First-principles data

* hexagonal Sc3IrAl3Ge2 (P-62m, no. 189): DFT (r2SCAN) electric field gradient Vzz at Sc -1.63 ×10²¹ V/m², asymmetry parameter η of the Sc EFG tensor 0.84, magnitude of the Sc quadrupole coupling constant 8.67 MHz, highest Sc NQR frequency 1.72 MHz, electric field gradient Vzz at Al -2.81 ×10²¹ V/m², asymmetry parameter η of the Al EFG tensor 0.58
* K2Au2P2Se6 (C2/m): r2SCAN+rVV10 second-order elastic constant C44 3.2 GPa, second-order elastic constant C55 6.3 GPa, second-order elastic constant C66 2.5 GPa, second-order elastic constant C15 1.6 GPa, second-order elastic constant C25 1.5 GPa, second-order elastic constant C35 -10.5 GPa
* hexagonal YAgSi (P-62m, no. 189), (10-10)-oriented surface, terminated by a half-occupied layer of YAgSi over Ag: DFT (r2SCAN) work function φ 3.59 eV
* trigonal Sn2PtS2Se4 (P3m1, no. 156): r2SCAN+rVV10 lowest optical phonon frequency at Γ (imaginary shown as negative) 21.11 cm-1
* Ru4CoPtAl6 (P4/mmm), +1% biaxial strain in the (001) plane: DFT (PBEsol) density of states within about 0.4 eV of the Fermi energy 0.627 states/eV per atom, energy relative to the unstrained structure 2.688 meV per atom, average in-plane stress (tensile positive) 3.428 GPa
* hexagonal ScFeSb (P63mc, no. 186): PBEsol+DMFT long-time d-shell moment in the paramagnet (maximum over sites) 1.415 Bohr magnetons, largest instantaneous d-shell moment m_inst 2.079 Bohr magnetons, quasiparticle mass renormalization 3.522
* hexagonal Ni6Sn2Si (P-62m, no. 189): DFT (r2SCAN) mean Bader effective charge QB of Ni -0.21 e, mean Bader effective charge QB of Sn 0.30 e, mean Bader effective charge QB of Si 0.64 e
* CsCl-type RuAl, (100)-oriented surface: DFT (r2SCAN) E_surf 2.80 J/m^2
* orthorhombic SrNiPtAl5 (Imm2, no. 44): DFT (r2SCAN) CIELAB lightness 77, color coordinate a* 3, color parameter b* -1, C* value in CIELAB color space 3
* Cs2KI3 (P-3m1): r2SCAN+rVV10 shifted to the HSE06 gap energy at which direct absorption first reaches 1 per micrometre 4.96 eV, theoretical absorption onset relative to the band gap 0.03 eV, energy at which direct absorption first reaches 10 per micrometre 5.46 eV, optical absorption coefficient for vertical transitions at a wavelength of 589 nm 0.00 per μm, η_max of an ideal 0.5 μm thick solar cell (direct transitions only) 0.0 %
* Sr4InAs3Te (Pbam), neutral Te vacancy: r2SCAN+rVV10 vacancy-induced change in total magnetic moment 0.00 Bohr magnetons
* triclinic CuCo2O4 (P-1, no. 2): r2SCAN+U largest atomic magnetic moment 0.64 Bohr magnetons, volume magnetization μ0M 0.00 T, E(lowest non-FM order) − E(FM) -36 meV per magnetic atom
* monoclinic NiScF5 (C2/c, no. 15): r2SCAN+U K/μ 2.47, vl 6.74 km s⁻¹, S-wave velocity VS 3.46 km s⁻¹, average elastic wave velocity vm 3.87 km s⁻¹, Debye temperature 493 K, lower limit of lattice thermal conductivity 1.4 W/mK
* Pm-3m ScRh3(110) on R-3m SnSb2Te4(0001): r2SCAN+rVV10 with HSE06 band edges (remark: this method failed a lab check: a barrier's change between two metals on one substrate) φBn 0.01 eV, φBp 0.20 eV
* hexagonal CaLaCo4Si2 (P-6m2, no. 187): DFT (r2SCAN) distance between the nearest cobalt and silicon atoms 2.34 Å, distance between the nearest calcium and cobalt atoms 2.74 Å, distance between the nearest lanthanum and cobalt atoms 2.85 Å
* triclinic KTl3Cr2V2Cl10F2 (P1, no. 1): hybrid DFT (HSE06) theoretical lowest direct bandgap 3.39 eV, theoretical fundamental gap including spin–orbit effects 3.31 eV
* MnCr2HfS6 (R3): hybrid DFT (HSE06) theoretical band gap 1.36 eV
* MgCoGa (Imma): DFT (PBEsol) (remark: the magnetic order is undecided) largest atomic magnetic moment 0.94 Bohr magnetons, volume magnetization μ0M 0.24 T, magnitude of the spin polarization at the Fermi level 52 %, E(lowest non-FM order) − E(FM) 2 meV per magnetic atom
* tetragonal Sr2Pt4Si3Sb (P-4m2, no. 115): DFT (r2SCAN) imaginary part of the interband dielectric function at 0.5 eV 40, imaginary part of the interband dielectric function at 0.75 eV 34, imaginary part of the interband dielectric function at 1 eV 32, imaginary part of the interband dielectric function at 1.25 eV 31, imaginary part of the interband dielectric function at 1.5 eV 22, imaginary part of the interband dielectric function at 2 eV 14
* orthorhombic Ca2ZnAs2 (Cmc21, no. 36): DFT (r2SCAN) average on-site force constant of Ca 77 N/m, average on-site force constant of Zn 80 N/m, average on-site force constant of As 107 N/m
* Ga7AlO12 (P-1), Si on Al's site, in the growth that favours it most: r2SCAN with HSE06 band edges ΔEf(q = +1) with the Fermi energy at the VBM -2.30 eV, ΔEf(q = 0) with the Fermi energy at the VBM 2.04 eV
* tetragonal ordered Mg0.4Hg0.2Zn0.4Se (I-4m2, no. 119), (100)-oriented surface, 4.1 Å film: hybrid DFT (HSE06) theoretical smallest valence-to-conduction band gap at the same k-point 2.685 eV
* hexagonal ScCu2Al3 (P6/mmm, no. 191): DFT (r2SCAN) average volume per atom 15.6 Å3/atom
* a-Zn-Sn-O (cation ratio Zn:Sn = 55:45): r2SCAN+rVV10 (remark: a learned potential made the glass) vibrational specific heat (harmonic, T = 100 K) 0.190 J/(g K), vibrational specific heat (harmonic, T = 150 K) 0.276 J/(g K), vibrational specific heat (harmonic, T = 200 K) 0.341 J/(g K), vibrational specific heat (harmonic, T = 250 K) 0.389 J/(g K), vibrational specific heat (harmonic, T = 300 K) 0.423 J/(g K), vibrational specific heat (harmonic, T = 400 K) 0.467 J/(g K)